Computed values

## B20 CoSi (P213)
PBE+D3 results
total spin moment: 0.00 μB/formula unit

## BaPd2Si2 (I4/mmm, no. 139)
r2SCAN results
total spin moment: 0.00 μB/formula unit